{"formula": "Mg2RuO4", "sg": "P4122", "xc": "DFT (r2SCAN)", "upper limit of the phonon spectrum [cm^-1]": 724, "highest zone-center longitudinal optical phonon frequency [cm^-1]": 724, "phonon band centre [cm^-1]": 396, "Debye temperature ΘD based on the mean phonon frequency ⟨ω⟩ [K]": 760, "largest frequency gap in the phonon band structure [cm^-1]": 0, "zero-point vibrational energy (ZPVE) [meV atom⁻¹]": 73.7}